Computed values

[r2SCAN meta-GGA] CaNi₃Zn₂ in P6/mmm: Fermi-level DOS projected onto Ca 3d orbitals (per eV per Ca atom) = 0.27, Fermi-level DOS projected onto Ni 3d orbitals (per eV per Ni atom) = 0.62, Fermi-level DOS projected onto Zn 3d orbitals (per eV per Zn atom) = 0.013